Calculated properties

ScBr2 [P6_3/mmc, No. 194]; r2SCAN+D4; unit cell volume (Z = 2) 158.3 Å³; volume per atom 26.39 Å³
Zr6CoAl2 [P-62m, No. 189]; DFT-r2SCAN; unit cell volume 181.6 Å³; number of atoms in the cell 9
Pt4Bi3Sb5 [R3, No. 146]; PET-OMat-S (machine-learned potential); conventional cell volume (hexagonal axes, Z = 3) 884.2 Å³
CdI2-type MnI2; DFT (LDA) (remark: not the ground state); unit cell volume 93.27 Å³; number of atoms in the cell 3; volume per atom 31.09 Å³
Ru2ZnB2 [Cmmm, No. 65]; DFT-r2SCAN; cell volume 104.9 Å³; number of atoms in the cell 10; volume per atom 10.49 Å³
In2Ga3AlAs6 [Pc, No. 7]; r2SCAN+rVV10; unit cell volume 582.2 Å³; number of atoms in the cell 24; volume per atom 24.26 Å³
Na2PtSe2 [Cmc2_1, No. 36]; DFT-HSE06; unit cell volume 455.9 Å³; number of formula units Z 4
Ti6Mo2CuNi3 [I4mm, No. 107]; DFT-HSE06; conventional cell volume 344.2 Å³; number of atoms in the cell 24
MgLuAg2 [P4/mmm]; DFT-PBEsol; unit-cell volume 79.04 Å³; number of atoms in the cell 4; volume per atom 19.76 Å³
Ag3AsO3 [R3c, No. 161]; r2SCAN+D4; unit cell volume (hexagonal axes) 585.6 Å³; number of formula units Z 6
Ta3V2Rh5B5 [Pmmn, No. 59]; DFT-PBE; unit cell volume 357.9 Å³; number of atoms in the cell 30; volume per atom 11.93 Å³
Sc2InGaN4 [P2/m, No. 10]; DFT-HSE06; cell volume V 89.52 Å³; number of atoms in the cell 8
CdI2 [P21/c]; r2SCAN+rVV10; volume of the unit cell 491.4 Å³; number of formula units Z 4
Nb6C [P-31m]; MACE-MPA-0 (machine-learned potential); volume of the unit cell (Z = 1) 119.1 Å³; volume per atom 17.02 Å³
Hf2TaWC4 [I4/mmm, No. 139]; PET-OMat-S (machine-learned potential); conventional cell volume 185.1 Å³; number of formula units Z 2; volume per atom 11.57 Å³
Cs2Rh2Cu4As5 [I4/mmm, No. 139]; DFT-r2SCAN; volume of the conventional unit cell 571.0 Å³; number of formula units Z 2
RbGeClF2 [P21/m]; r2SCAN+rVV10; cell volume V 226.5 Å³; number of formula units Z 2; volume per atom 22.65 Å³
RuOsSi3 [Pbcn, No. 60]; DFT-r2SCAN; unit cell volume 554.0 Å³; number of formula units Z 8; volume per atom 13.85 Å³
CuCd2GaS4 [Cm, No. 8]; DFT-r2SCAN; unit cell volume (16 atoms) 349.9 Å³
CsC7Te [R-3, No. 148]; r2SCAN+rVV10; unit cell volume (hexagonal axes, 54 atoms) 1037 Å³
Ba3LaBC25F5 [R3, No. 146]; DFT-r2SCAN; cell volume (hexagonal axes) 1232 Å³; number of atoms in the cell 105
TaRhCu [Ama2, No. 40]; DFT-r2SCAN; conventional cell volume 174.2 Å³; number of formula units Z 4
LiLa2RuO6 [P2_1/c, No. 14]; DFT-r2SCAN; unit cell volume 245.4 Å³; number of atoms in the cell 20; volume per atom 12.27 Å³
MnCo4Ni3 [P-4m2, No. 115]; PET-OMat-S (machine-learned potential); unit cell volume 88.40 Å³; number of atoms in the cell 8; volume per atom 11.05 Å³
Mo [P6/mmm, No. 191]; DFT-r2SCAN; unit cell volume (3 atoms) 47.95 Å³
Zr6Ga2Al [P-62m, No. 189]; PET-OMAD-S (machine-learned potential); unit cell volume (9 atoms) 182.8 Å³
YNbO4 [F-43m, No. 216]; vdW-DF3-opt1; cell volume V (Z = 4) 768.4 Å³
AcLuS3 [Cmcm, No. 63]; DFT-r2SCAN; cell volume V 496.0 Å³; number of atoms in the cell 20
Ni3Si [Pm-3m, No. 221]; r2SCAN+rVV10; volume of the conventional unit cell 41.26 Å³; number of atoms in the cell 4
Hg6SeTe5 [Pmm2, No. 25]; DFT-PBEsol; volume of the unit cell (12 atoms) 402.0 Å³; volume per atom 33.50 Å³
MgGaAsTe [Pca21]; r2SCAN+rVV10; cell volume 437.1 Å³; number of formula units Z 4
low-BaSi2O5; r2SCAN+D4; unit cell volume (Z = 4) 477.8 Å³